Pnnm Bi2O2S(110) on Pnma Cd2GeAs4(100) / r²SCAN+rVV10 / work of separation: 0.62 J m⁻² / minimum atom–atom distance between film and substrate: 2.19 Å / interface dipole potential step ΔV: -0.92 eV
cubic TiN (100)/cubic TiNiSn (110) interface, coincidence cell 2 / r²SCAN+rVV10 (remark: this method failed a lab check: work of separation) / work of separation: 1.96 J m⁻²
cubic Nb (110)/cubic C (100) interface, coincidence cell 3 / r²SCAN+rVV10 (remark: this method failed a lab check: work of separation) / work of separation: 4.85 J m⁻²
P63/mmc ScAl3C3(0001) on C2/c SnNb2O6(100) / r²SCAN+rVV10 / work of separation: 2.64 J m⁻² / minimum atom–atom distance between film and substrate: 1.99 Å / interface dipole potential step ΔV: -1.67 eV
P63/m Nb3S4(10-10) on P63/mmc Zn(0001) / r²SCAN+rVV10 / work of separation: 1.33 J m⁻² / minimum atom–atom distance between film and substrate: 2.39 Å / work function difference (film minus the substrate): -0.639 eV
cubic GaP (110)/trigonal MgAl₂C₂ (101̄1) interface / r²SCAN+rVV10 / work of separation: 0.742 J m⁻² / minimum atom–atom distance between film and substrate: 2.05 Å / interface dipole potential step ΔV: 1.02 eV
rhombohedral Cr₂O₃ (0001)/hexagonal MoS₂ (0001) interface / r²SCAN+rVV10 / work of separation: 0.610 J m⁻² / minimum atom–atom distance between film and substrate: 2.56 Å / interface dipole potential step ΔV: -0.448 eV
cubic CsHgF₃ (100)/cubic Si (111) interface / r²SCAN+rVV10 / work of separation: 3.08 J m⁻² / minimum atom–atom distance between film and substrate: 1.62 Å